Calculated properties

Q: What does G₀W₀@r²SCAN, with spin-orbit coupling where it matters, at 300 K give for AgMgGaSe₃ [Cm]?
A: The p-type DOS effective mass m_d* at the G₀W₀ level is 2.18 m0.